Simulation summary

When ZnPtPdLi [No. 216] is calculated with r2SCAN, the volume of the unit cell (Z = 4) is 213.9 Å³.
When Sn2PtSe3S3 [P1] is calculated with r2SCAN+rVV10, the volume of the unit cell (9 atoms) is 213.0 Å³.
We ran r2SCAN+D3(BJ) on SiSeS [Pccm] and found that its volume of the unit cell (12 atoms) is 312.3 Å³ and its volume per atom is 26.03 Å³.
We ran r2SCAN on KSrPb2Hf2TiTaS12 [Pm] and found that its volume of the unit cell is 461.6 Å³ and its number of atoms in the cell is 20.